First-principles data

D019 Co₃Mo, evaluated at temperature T = 600 K by r2SCAN (remark: metallic, and in good metals electrons carry most of the heat; the lattice part leaves out scattering by electrons, so may be too high) -> phononic part of the thermal conductivity 13 W m-1 K-1, κ_lat without phonon-isotope scattering 14 W m-1 K-1, lattice thermal conductivity at a grain size of 100 nm 11 W m-1 K-1, phonon thermal diffusivity 3.7 mm²/s, CV 3.51 MJ/(m³ K), heat-capacity-weighted phonon–phonon linewidth in per cent of frequency 0.70
rhombohedral Mn₃CrMo₂ (No. 166), neutral Mo(Mn), 24-atom simulation cell, with respect to the elemental phases by HSE06 (remark: doubtful: it includes the strain energy of another functional's geometry) -> energy of formation -1.27 eV
orthorhombic RbO₂Cl (No. 63), (001) plane strained biaxially by +0.5% by PBEsol -> calculated bandgap energy 2.29 eV
CaCoCuSi2 (I-4m2) by WC -> DOS near EF (about ±0.2 eV) 0.651 states/eV per atom